{"compound": "Sr2RhH5", "space_group": "I4mm", "method": "r²SCAN", "field gradient Vzz (Sr) [×10²¹ V/m²]": -2.34, "field gradient's asymmetry (Sr)": 0.55, "quadrupole coupling size (Sr) [MHz]": 17.3, "highest NQR line (Sr) [MHz]": 2.81, "field gradient Vzz (Rh) [×10²¹ V/m²]": -5.46, "field gradient's asymmetry (Rh)": 0.00}
{"compound": "KLiPaTe3", "space_group": "Cmcm", "method": "r²SCAN+rVV10", "field gradient Vzz (K) [×10²¹ V/m²]": 0.22, "field gradient's asymmetry (K)": 0.33, "quadrupole coupling size (K) [MHz]": 0.325, "highest NQR line (K) [MHz]": 0.165, "field gradient Vzz (Li) [×10²¹ V/m²]": -0.033, "field gradient's asymmetry (Li)": 0.56}
{"compound": "CrFeAl", "space_group": "I4mm", "method": "r²SCAN", "field gradient Vzz (Al) [×10²¹ V/m²]": -0.71, "field gradient's asymmetry (Al)": 0.14, "quadrupole coupling size (Al) [MHz]": 2.53, "highest NQR line (Al) [MHz]": 0.756}
{"compound": "Na3POSe3", "space_group": "Cmc21", "method": "r²SCAN", "field gradient Vzz (P) [×10²¹ V/m²]": -2.49, "field gradient's asymmetry (P)": 0.42, "field gradient Vzz (O) [×10²¹ V/m²]": 9.17, "field gradient's asymmetry (O)": 0.02, "quadrupole coupling size (O) [MHz]": 5.68, "highest NQR line (O) [MHz]": 1.70}
{"compound": "V4Mo3Rh", "space_group": "Pmmm", "method": "r²SCAN", "field gradient Vzz (Rh) [×10²¹ V/m²]": 9.65, "field gradient's asymmetry (Rh)": 0.35}
{"compound": "MgSn5Br12", "space_group": "C2/m", "method": "r²SCAN+rVV10", "field gradient Vzz (Mg) [×10²¹ V/m²]": 0.127, "field gradient's asymmetry (Mg)": 0.04, "quadrupole coupling size (Mg) [MHz]": 0.612, "highest NQR line (Mg) [MHz]": 0.183}
{"compound": "CaNi4P2", "space_group": "R-3m", "method": "r²SCAN", "field gradient Vzz (Ca) [×10²¹ V/m²]": -1.23, "field gradient's asymmetry (Ca)": 0.00, "quadrupole coupling size (Ca) [MHz]": 1.21, "highest NQR line (Ca) [MHz]": 0.259, "field gradient Vzz (P) [×10²¹ V/m²]": -0.79, "field gradient's asymmetry (P)": 0.00}
{"compound": "ZnNiTi(PO4)3", "space_group": "R3c", "method": "r²SCAN+U", "field gradient Vzz (Zn) [×10²¹ V/m²]": -2.53, "field gradient's asymmetry (Zn)": 0.11, "quadrupole coupling size (Zn) [MHz]": 7.46, "highest NQR line (Zn) [MHz]": 2.23, "field gradient Vzz (Ni) [×10²¹ V/m²]": 1.56, "field gradient's asymmetry (Ni)": 0.95}
{"compound": "SrMgCdBr6", "space_group": "P-31c", "method": "r²SCAN+rVV10", "field gradient Vzz (Sr) [×10²¹ V/m²]": -0.54, "field gradient's asymmetry (Sr)": 0.00, "quadrupole coupling size (Sr) [MHz]": 3.99, "highest NQR line (Sr) [MHz]": 0.665, "field gradient Vzz (Mg) [×10²¹ V/m²]": -0.021, "field gradient's asymmetry (Mg)": 0.00}
{"compound": "La3Cu4As4O2", "space_group": "I4/mmm", "method": "r²SCAN", "field gradient Vzz (Cu) [×10²¹ V/m²]": -3.98, "field gradient's asymmetry (Cu)": 0.47, "quadrupole coupling size (Cu) [MHz]": 21.2, "highest NQR line (Cu) [MHz]": 11.0, "field gradient Vzz (O) [×10²¹ V/m²]": 0.64, "field gradient's asymmetry (O)": 0.00}
{"compound": "LaAu4Ge", "space_group": "Cmcm", "method": "r²SCAN", "field gradient Vzz (La) [×10²¹ V/m²]": -3.54, "quadrupole coupling size (La) [MHz]": 17.6, "highest NQR line (La) [MHz]": 3.65, "field gradient Vzz (Ge) [×10²¹ V/m²]": 3.58, "field gradient's asymmetry (Ge)": 0.27}
{"compound": "Ba2Ni3As4", "space_group": "Fmmm", "method": "r²SCAN", "field gradient Vzz (Ba) [×10²¹ V/m²]": -7.49, "field gradient's asymmetry (Ba)": 0.94, "quadrupole coupling size (Ba) [MHz]": 42.8, "highest NQR line (Ba) [MHz]": 24.4, "field gradient Vzz (As) [×10²¹ V/m²]": -12.3, "field gradient's asymmetry (As)": 0.02}
{"compound": "C24H22Br6N4O2Pt", "space_group": "P-1", "method": "r²SCAN+rVV10", "field gradient Vzz (O) [×10²¹ V/m²]": -14.8, "field gradient's asymmetry (O)": 0.75, "quadrupole coupling size (O) [MHz]": 9.14, "highest NQR line (O) [MHz]": 2.52}
{"compound": "Rb2SiBrCl5", "space_group": "I4mm", "method": "r²SCAN+rVV10", "field gradient Vzz (Rb) [×10²¹ V/m²]": -0.93, "field gradient's asymmetry (Rb)": 0.00, "quadrupole coupling size (Rb) [MHz]": 3.00, "highest NQR line (Rb) [MHz]": 1.50, "field gradient Vzz (Si) [×10²¹ V/m²]": 0.29, "field gradient's asymmetry (Si)": 0.00}
{"compound": "MgRuPtGa", "space_group": "Pmmm", "method": "r²SCAN", "field gradient Vzz (Mg) [×10²¹ V/m²]": -0.70, "field gradient's asymmetry (Mg)": 0.98, "quadrupole coupling size (Mg) [MHz]": 3.37, "highest NQR line (Mg) [MHz]": 0.894, "field gradient Vzz (Ru) [×10²¹ V/m²]": 2.65}
{"compound": "La2YGa2", "space_group": "P4/mbm", "method": "r²SCAN", "field gradient Vzz (La) [×10²¹ V/m²]": 11.4, "field gradient's asymmetry (La)": 0.30, "quadrupole coupling size (La) [MHz]": 57.0, "highest NQR line (La) [MHz]": 12.1, "field gradient Vzz (Y) [×10²¹ V/m²]": 6.80, "field gradient's asymmetry (Y)": 0.00}